DFT results

PBE run on LiFe6Si4 (space group R-3m) finished: total magnetic moment = 0.00 μB/formula unit
r2SCAN+rVV10 run on MgMoF8 (space group P2/c) finished: total spin moment = 0.00 μB per formula unit
r²SCAN run on BaPdSb (space group P6_3/mmc) finished: magnetic moment = 0.00 μB/formula unit
r²SCAN run on L12 PtCu3 finished: total spin moment per formula unit = 0.00 μB
r2SCAN+rVV10 run on barium tantalum oxynitride (space group P4/mmm) finished: net magnetic moment = 0.00 μB per formula unit
r²SCAN run on Cs2LiMnI6 (space group P-3m1) (remark: another spin order may be lower) finished: net magnetisation per formula unit = 4.0 μB
r²SCAN run on KZr2TiN4 (space group R-3m) finished: magnetic moment = 0.00 μB per formula unit
r2SCAN+rVV10 run on K2HgReCl8 (space group P2/m) finished: magnetic moment per formula unit = 0.00 μB
r2SCAN+U run on Cu3Mo2O9 (space group P-1) finished: magnetic moment = 0.00 μB per formula unit
WC run on L12 Fe3Pt finished: total magnetic moment = 8.39 μB/formula unit
r²SCAN run on Ti2NbRu (space group Fm-3m) (remark: the magnetic order is undecided) finished: magnetic moment = 0.6 μB/formula unit
r2SCAN+rVV10 run on AlZrMoS5 (space group Imm2) finished: total magnetization = 0.00 μB per formula unit